First-principles data

compound  space group  functional  result
Sr21La6O26  Fm-3m  r2SCAN  total spin moment per formula unit 0.00 μB
Pd2HgIn  Pm-3m  r2SCAN  total magnetic moment per formula unit 0.00 Bohr magnetons